Calculated properties

Formula & Symmetry & Functional & Unit-cell volume (32 atoms) [Å³] \\
\hline
Ti$_{4}$VAlTe$_{2}$ & I4/mcm, No. 140 & r2SCAN meta-GGA & 553.0 \\